DFT results

Formula	Space group	Theory	Result
Y4C7	P21/c	r²SCAN	phonon cut-off frequency ν_max 1799 cm⁻¹; average phonon frequency 452 cm⁻¹; Debye temp. (from avg. phonon frequency) 867 K; largest gap in the vibrational density of states (VDOS) 514 cm⁻¹; zero-point vibrational energy (ZPVE) 84.1 meV atom⁻¹; gravimetric heat capacity at constant volume (298 K) 0.448 J/g·K
TlAuCl4 (thallium tetrachloroaurate)	C2/c	r2SCAN and r2SCAN+rVV10	high-frequency dielectric constant ε∞ 4.18; ionic dielectric constant 4.86; optical index n 2.04; birefringence 0.158; sub-bandgap reflectance 0.118; electronic polarisability 19.9 Å³ per formula unit
Au2ScO4	C2/c	r2SCAN shifted to the HSE06 gap	calculated absorption edge offset above Eg 0.14 eV; direct absorption onset at α = 10 μm⁻¹ 1.97 eV; direct absorption coefficient at 589 nm 44 per μm; ideal solar conversion efficiency of a 0.5 micron thick PV cell without phonon-assisted absorption 22.3 %
Ti2NiCu	P4/mmm	r²SCAN	reflectance at 450 nm 44 %; reflectance at 550 nm 39 %; reflectance at 633 nm 39 %; reflectance at 650 nm 41 %